We ran DFT (PBEsol) on LiBiO₃ (lithium bismuthate) (space group #14) and found that its unit cell volume is 544.8 Å³ and its number of formula units Z is 8.
We ran r2SCAN meta-GGA on LaSrO₄ (space group #8) and found that its unit cell volume is 193.7 Å³ and its number of atoms in the cell is 12.
When Ga4In (space group C2/m) is calculated with PET-OMat-S (machine-learned potential), the unit cell volume is 218.6 Å³ and the number of formula units Z is 2.
We ran r2SCAN meta-GGA on Ga₃MgSc₅ (space group #193) and found that its unit cell volume is 360.5 Å³, its number of atoms in the cell is 18 and its volume per atom is 20.03 Å³.
We ran PBE+D4 on CuS (copper monosulfide) (space group #131) and found that its unit cell volume (Z = 2) is 70.94 Å³.
When rock-salt scandium arsenide is calculated with DFT (PBEsol), the unit cell volume (8 atoms) is 159.5 Å³.
When ScBeC2 (space group Amm2) is calculated with r2SCAN meta-GGA, the unit cell volume is 78.00 Å³ and the number of formula units Z is 2.
When Bi₄Pd₂Ni (space group #12) is calculated with r2SCAN meta-GGA, the unit cell volume (14 atoms) is 327.0 Å³.
We ran r2SCAN meta-GGA on ordered Zr₀.₅Hf₀.₅C (space group #160) and found that its unit cell volume (hexagonal axes, 24 atoms) is 388.1 Å³.
We ran PBE+D3 on ordered Zn₀.₂₅Cd₀.₇₅Te (space group #215) and found that its unit cell volume is 265.3 Å³, its number of atoms in the cell is 8 and its volume per atom is 33.16 Å³.
When BaGeMoO₆ (space group #70) is calculated with HSE06 hybrid DFT, the unit cell volume is 2343 Å³ and the number of formula units Z is 16.
We ran PET-OMAD-S (machine-learned potential) on Hg2SeTe (space group Pmm2) and found that its unit cell volume is 380.2 Å³, its number of atoms in the cell is 12 and its volume per atom is 31.68 Å³.